DFT results

At the HSE06 hybrid DFT level, tetragonal Pd3FeAg2 (P4/mmm, #123) (remark: another spin order may be lower) shows a total spin moment of 4.14 μB per formula unit.
According to HSE06+D3, cubic Cs2S (Fm-3m, #225) has a total magnetic moment of 0.00 μB per formula unit.
According to r2SCAN meta-GGA, monoclinic Mg3Fe13V8O32 (C2/m, #12) has a magnetic moment of 0.00 μB/formula unit.
At the r2SCAN meta-GGA level, tetragonal CaPd4Si2 (P4_2/mnm, #136) shows a magnetic moment of 0.00 μB/formula unit.
At the r2SCAN meta-GGA level, pyrochlore La2Hf2O7 shows a total spin moment of 0.00 μB/formula unit.
According to r2SCAN meta-GGA, triclinic Hf15TcO32 (P1, #1) (remark: the magnetic order is undecided) has a total spin moment of 3.00 μB/formula unit.
According to DFT-LDA, Ti2AgCu3Al2 (Pm) has a magnetic moment of 0.00 μB/formula unit.
According to vdW-DF3-opt2, monoclinic InSbS4 (P2/m, #10) has a net moment per formula unit of 0.00 μB.